Task: estimate the PBEsol+DMFT result for Hf2NbAl [Cmcm, No. 63].
Answer: Sommerfeld coefficient γ 7.124 mJ/(mol K²)

Task: estimate the PBEsol+DMFT result for RhCo6Ni [P4/mmm, No. 123].
Answer: Sommerfeld coefficient γ 90.80 mJ/(mol K²)

Q: What does PBEsol+DMFT give for a (001) thin film of LaPd4Sn6 (about 10 Å thick (on the ordered crystal's own axes), with In for the outermost Sn)?
A: The Sommerfeld coefficient γ is 12.58 mJ/(mol K²).

Q: What does PBEsol+DMFT give for Sc3RhIn3Sn2 [P-62m, No. 189]?
A: The Sommerfeld coefficient γ is 7.137 mJ/(mol K²).

Task: estimate the PBEsol+DMFT result for NiCo2CuSn4 [C2/m, No. 12].
Answer: Sommerfeld coefficient γ 15.184 mJ/(mol K²)

Q: What does PBEsol+DMFT give for TiHfAu [P-3m1, No. 164]?
A: The Sommerfeld coefficient γ is 9.207 mJ/(mol K²).

Task: estimate the PBEsol+DMFT result for SrRh2As2 [I4/mmm, No. 139].
Answer: Sommerfeld coefficient γ 8.675 mJ/(mol K²)

Task: estimate the PBEsol+DMFT result for Nb3W2 [R-3m, No. 166].
Answer: Sommerfeld coefficient γ 9.330 mJ/(mol K²)

Task: estimate the PBEsol+DMFT result for Ni2Se3 [R-3c, No. 167].
Answer: Sommerfeld coefficient γ 8.120 mJ/(mol K²)

Task: estimate the PBEsol+DMFT result for Ru2Al3 [I4/mmm, No. 139].
Answer: Sommerfeld coefficient γ 3.015 mJ/(mol K²)

Task: estimate the PBEsol+DMFT result for MnGe4 [Fmmm, No. 69].
Answer: Sommerfeld coefficient γ 21.645 mJ/(mol K²)

Task: estimate the PBEsol+DMFT result for NbMo2Se4Te2 [P-6m2, No. 187].
Answer: Sommerfeld coefficient γ 23.040 mJ/(mol K²)

Task: estimate the PBEsol+DMFT result for Ta5Mn4Ni [P4/mmm, No. 123] (at 16 GPa).
Answer: Sommerfeld coefficient γ 16.02 mJ/(mol K²)

Task: estimate the PBEsol+DMFT result for the (110) facet of Mg2FeGa3 [Cmcm, No. 63] (9.0 Å film).
Answer: Sommerfeld coefficient γ 30.564 mJ/(mol K²)

Task: estimate the PBEsol+DMFT result for ThCr2Si2-type RbCo2Se2.
Answer: Sommerfeld coefficient γ 87.10 mJ/(mol K²)

Q: What does PBEsol+DMFT give for Ti3V2C3N2 [I4/mmm] (on the lattice of Hf3V2C3N2)?
A: The Sommerfeld coefficient γ is 17.58 mJ/(mol K²).